Simulation summary

formula & symmetry & functional & result \\
\hline
Na$_3$AgBr$_3$I & Pm$\bar{3}$m & vdW-DF-cx & maximum phonon frequency at Γ (simulation cell) 209.0 1/cm \\
Sr$_4$Mg$_4$Si$_3$Ge & Pm & r2SCAN & maximum phonon frequency at Γ (simulation cell) 277.3 1/cm; ΔE$_{mix}$ vs. Pnma SrMgSi and Pnma SrMgGe 0.025 meV/atom \\
ScTeSe & Cm & PET-OMat-S (machine-learned potential) & maximum phonon frequency at Γ (simulation cell) 267.2 1/cm; ΔE$_{mix}$ vs. C2/m ScSe$_2$ and C2/m ScTe$_2$ 22.25 meV/atom \\
AsP3O4F4 & P1 & rVV10 & maximum phonon frequency at Γ (simulation cell) 856.7 1/cm; ΔE$_{mix}$ vs. Cc AsOF and Cc POF -2.742 meV/atom \\